{"compound": "Nb₃TeI₇", "space_group": "P3m1", "system": "holes in the valence band", "method": "r2SCAN+SOC", "remark": "The undoped crystal's own electrons and holes change the coefficient by 10 μV/K or more up to 10¹⁹ per cm³ at 600 K and up to 10²⁰ at 900 K, and the second set's often at heavier doping and lower temperature too. Those values, of which some even have their sign reversed, hang on the gap, and on giving electrons and holes the same relaxation time. r2SCAN usually makes a gap too narrow. HSE06 gives these bands a gap of 1.08 eV", "absolute Seebeck coefficient S(T = 600 K) at doping level N = 1e+18 cm⁻³ [μV/K]": -116, "absolute Seebeck coefficient S(T = 600 K) at doping level N = 1e+19 cm⁻³ [μV/K]": 482, "absolute Seebeck coefficient S(T = 600 K) at doping level N = 1e+20 cm⁻³ [μV/K]": 347, "absolute Seebeck coefficient S(T = 600 K) at doping level N = 1e+21 cm⁻³ [μV/K]": 160}